Simulation summary

According to EAM (force field), W<sub>5</sub>Ta<sub>4</sub> (No. 12) has a lowest optical phonon frequency at Γ (imaginary shown as negative) of 80.67 1/cm.